Simulation summary

Sr-Ag-In compound Sr$_{5}$Ag$_{2}$In (space group I4/mcm)
functional: r²SCAN
mean atoms-in-molecules (AIM) charge on Sr: 1.18 e
mean atoms-in-molecules (AIM) charge on Ag: -1.61 e
mean atoms-in-molecules (AIM) charge on In: -2.68 e

manganese palladium fluoride (Mn$_{3}$PdF$_{8}$) (space group R-3)
functional: r²SCAN+U
mean atomic volume: 12 A^3/atom

Ta-Ir compound Ta$_{2}$Ir (space group I4/mmm), -1% uniaxial deformation along [001]
functional: PET-MAD-S 1.6 (machine-learned potential)
mean atomic volume: 17 A^3/atom

ordered Sr$_{0.5}$Ca$_{0.5}$TiO$_{3}$ (space group Pmc2$_{1}$), holes
functional: r²SCAN+SOC
maximum S²σ/τ at 300 K: 30 ×10¹⁰ W/(m K² s)
maximum S²σ/τ at 600 K: 53 ×10¹⁰ W/(m K² s)
maximum S²σ/τ at 900 K: 63 ×10¹⁰ W/(m K² s)